At the PBE level, Fe2CoNi (P4/mmm) shows a volume of the conventional unit cell of 46.20 Å³, a number of atoms in the cell of 4 and a volume per atom of 11.55 Å³.
At the PBEsol level, Pb2Si6C7Ge (R3m) shows a unit cell volume (hexagonal axes, Z = 3) of 633.0 Å³ and a volume per atom of 13.19 Å³.
At the MACE-MPA-0 (machine-learned potential) level, TaNb2AsO10 (Pm) shows a unit-cell volume (14 atoms) of 195.5 Å³.
At the r2SCAN level, Li3Ir2Ga3 (R3m) shows a unit cell volume (hexagonal axes, 24 atoms) of 324.0 Å³.
At the SevenNet-0 (machine-learned potential) level, Rb2Ni3S4 (Fmmm) shows a conventional cell volume (Z = 4) of 837.3 Å³ and a volume per atom of 23.26 Å³.
At the HSE06 level, HgCd3SeTe3 (Cm) shows a unit cell volume of 540.0 Å³, a number of formula units Z of 2 and a volume per atom of 33.75 Å³.
According to HSE06, KScSe2 (R3m) has a unit cell volume (hexagonal axes, 12 atoms) of 315.8 Å³.
At the rev-vdW-DF2 level, Bi2OS2 (P4/nmm) shows a conventional cell volume (10 atoms) of 220.2 Å³.
At the r2SCAN level, rock-salt NaF (Fm-3m) shows a unit cell volume (Z = 4) of 95.53 Å³.
At the LDA level, CaBi (P63/mmc) shows a unit-cell volume of 129.6 Å³, a number of atoms in the cell of 4 and a volume per atom of 32.40 Å³.
At the PBE level, 12R-Ba4CeMn3O12 shows a conventional cell volume (hexagonal axes) of 853.2 Å³, a number of formula units Z of 3 and a volume per atom of 14.22 Å³.
At the PBEsol level, NbMoIr6 (P-6m2) shows a unit-cell volume of 115.4 Å³ and a number of formula units Z of 1.